DFT results

According to HSE06 hybrid DFT, the random-alloy phase of CuxAg1−xAlS2 (x = 0.25) (space group I-42d, tetragonal) has a bandgap calculated with spin–orbit coupling (SOC) of 2.96 eV and a calculated band gap bowing parameter of 1.02 eV. According to HSE06 hybrid DFT, a random alloy of ZrO1.5S0.5 (space group P21/c) (remark: The cell didn't keep the structure that is given, since its atoms moved up to 1.5 Å from their sites, so its values are those of a distorted form) has a bandgap calculated with spin–orbit coupling (SOC) of 2.85 eV. According to r2SCAN meta-GGA, Ag2 Ba1 Sn2 (space group P4/nmm, tetragonal) has a bandgap calculated with spin–orbit coupling (SOC) of 0.00 eV. According to r2SCAN meta-GGA, Cr1 Fe1 Nb1 Ta1 (space group F-43m, cubic) has a bandgap calculated with spin–orbit coupling (SOC) of 0.00 eV. According to HSE06 hybrid DFT, H1 La2 N5 W2 (space group Amm2, orthorhombic) has a bandgap calculated with spin–orbit coupling (SOC) of 0.00 eV. According to r2SCAN+rVV10, Bi1 P2 Se3 Y6 (space group C2/m, monoclinic) has a bandgap calculated with spin–orbit coupling (SOC) of 0.00 eV. At the HSE06 hybrid DFT level, the random-alloy phase of CdSnxSi1−xP2 (x = 0.633) (space group I-42d, tetragonal) shows a bandgap calculated with spin–orbit coupling (SOC) of 1.68 eV. At the r2SCAN meta-GGA level, Mo1 Sn2 (space group I4/mcm, tetragonal) shows a bandgap calculated with spin–orbit coupling (SOC) of 0.00 eV. At the r2SCAN meta-GGA level, Co1 Hf1 Ir1 (space group Imma, orthorhombic) shows a bandgap calculated with spin–orbit coupling (SOC) of 0.00 eV. According to r2SCAN meta-GGA, NbPtGa (space group P63/mmc) has a bandgap calculated with spin–orbit coupling (SOC) of 0.00 eV. At the HSE06 hybrid DFT level, the random-alloy phase of CuAlxIn1−xSe2 (x = 0.5) (space group I-42d, tetragonal) shows a bandgap calculated with spin–orbit coupling (SOC) of 1.35 eV and a calculated band gap bowing parameter of 0.55 eV. At the HSE06 hybrid DFT level, ordered InTe0.5Se0.5 (space group I4_1/amd, tetragonal) shows a bandgap calculated with spin–orbit coupling (SOC) of 0.00 eV. At the r2SCAN meta-GGA level, Ir1 Mg4 Y1 (space group Pmma, orthorhombic) shows a bandgap calculated with spin–orbit coupling (SOC) of 0.00 eV. According to r2SCAN meta-GGA, Ti6VBi (space group Amm2) has a bandgap calculated with spin–orbit coupling (SOC) of 0.00 eV. According to r2SCAN meta-GGA, B4 Ru1 W1 (space group P-6m2, hexagonal) has a bandgap calculated with spin–orbit coupling (SOC) of 0.00 eV. According to r2SCAN meta-GGA, Bi1 C1 Sc2 (space group P6_3/mmc, hexagonal) has a bandgap calculated with spin–orbit coupling (SOC) of 0.00 eV.